Crystal & Space group & Case & Functional & Result \\
\hline
Fe₇Zn(110) & I4/mmm, no. 139 & Fe₃Zn-terminated, with 4 Fe beneath and, on the other side, terminated by 4 Fe, with Fe₃Zn beneath & r²SCAN & mean specific surface energy 2.22 J m⁻²; directionally averaged mean tensile surface stress f 2.3 N/m \\
NiNb₃S₆(101̄1) & P6₃22, no. 182 & terminated by half a layer of Nb, with S, S, Nb, S and Ni beneath and, on the other side, terminated by half a layer of Nb, with S, S, Nb, S, S, Nb, S, S, Nb, S and Ni beneath & r²SCAN & mean specific surface energy 1.35 J m⁻²; directionally averaged mean tensile surface stress f 0.6 N/m \\
WRu₃(101̄1) & P6̄m2, no. 187 & Ru-terminated, with Ru and W beneath and, on the other side, Ru-terminated, with W beneath & r²SCAN & mean specific surface energy 3.09 J m⁻²; directionally averaged mean tensile surface stress f 4.4 N/m \\
Zr₂Nb₂C₃(100) & C2/m, no. 12 & Zr-terminated, with Nb beneath and, on the other side, C-terminated, with Zr beneath & r²SCAN & mean specific surface energy 3.13 J m⁻²; directionally averaged mean tensile surface stress f -0.5 N/m \\
ZrNb5 & Cmmm & (010) surface, ending in 2 Nb over 2 Nb and, on the other side, ending in ZrNb over 2 Nb & r²SCAN & mean specific surface energy 1.98 J m⁻²; directionally averaged mean tensile surface stress f 1.5 N/m \\
Cu₂ZnO₄(111) & Fd3̄m, no. 227 & Cu-terminated, with Zn beneath and, on the other side, Zn-terminated, with 3 O beneath & r²SCAN & mean specific surface energy 1.75 J m⁻²; directionally averaged mean tensile surface stress f -1.2 N/m \\
Y2Ni3Si5 & Ibam & (110) surface, ending in Si over 2 Ni and, on the other side, ending in Y over 2 Si & r²SCAN & mean specific surface energy 1.71 J m⁻²; directionally averaged mean tensile surface stress f 1.1 N/m \\
Cu₂HgGeSeS₃(111̄) & Cm, no. 8 & terminated by half a layer of Hg, with S and Cu beneath & r²SCAN & mean specific surface energy 0.44 J m⁻²; directionally averaged mean tensile surface stress f -0.4 N/m \\
Y2Co7 & R-3m & (10-11) surface, ending in Co over Y and, on the other side, ending in Y over Co & r²SCAN & mean specific surface energy 1.71 J m⁻²; directionally averaged mean tensile surface stress f 2.3 N/m \\
Eu2In & Pnma & (100) surface, ending in Eu over In and, on the other side, ending in Eu over Eu & r²SCAN & mean specific surface energy 0.63 J m⁻²; directionally averaged mean tensile surface stress f 0.5 N/m \\
LaIr2 & Fd-3m & (111) surface, ending in Ir over La and, on the other side, ending in La over 3 Ir & r²SCAN & mean specific surface energy 1.78 J m⁻²; directionally averaged mean tensile surface stress f 3.5 N/m \\
Y₃HfRh₄(001) & P4/mmm, no. 123 & terminated by half a layer of Y, with Rh beneath & r²SCAN & mean specific surface energy 1.68 J m⁻²; directionally averaged mean tensile surface stress f 3.4 N/m \\
Au₃TaTe₄(111) & P4̄3m, no. 215 & Ta-terminated, with 4 Te beneath and, on the other side, terminated by 3 Au, with 4 Te beneath & r2SCAN+rVV10 & mean specific surface energy 0.55 J m⁻²; directionally averaged mean tensile surface stress f -0.2 N/m \\
YSc₅In₆(011) & Immm, no. 71 & In-terminated, with Y beneath and, on the other side, Sc-terminated, with In, Sc, In, Sc, In, Sc and In beneath & r²SCAN & mean specific surface energy 1.36 J m⁻²; directionally averaged mean tensile surface stress f 0.5 N/m \\
Ag2BeSiSe4 & I-4 & (001) surface, ending in half a plane of AgBe over 2 Se & r²SCAN & mean specific surface energy 0.49 J m⁻²; energy of occupied surface states above the valence band maximum 0.44 eV; directionally averaged mean tensile surface stress f -0.2 N/m \\
Zr2Ir & I4/mcm & (110) surface, ending in 2 Zr over Zr and, on the other side, ending in Zr over 2 Ir & r²SCAN & mean specific surface energy 1.91 J m⁻²; directionally averaged mean tensile surface stress f 1.3 N/m \\
W2B & I4/mcm & (110) surface, ending in W over 2 B and, on the other side, ending in 2 W over W & r²SCAN & mean specific surface energy 3.83 J m⁻²; directionally averaged mean tensile surface stress f 3.0 N/m \\